DFT results

1. SnGe2SiO8 (C2/m): rigid-ion Morse (force field) volume of the conventional unit cell (24 atoms) 233.5 Å³
2. orthorhombic CaNdAl$_3$O$_7$ (Cmm2): r2SCAN meta-GGA unit cell volume 614.9 Å³, number of formula units Z 4, volume per atom 12.81 Å³
3. orthorhombic Cs$_3$CuGe$_4$ (Pmmn): DFT (PBEsol) cell volume V (Z = 2) 545.7 Å³
4. ScInO3 (Cm): MACE-MPA-0 (machine-learned potential) volume of the conventional unit cell 260.1 Å³, number of formula units Z 4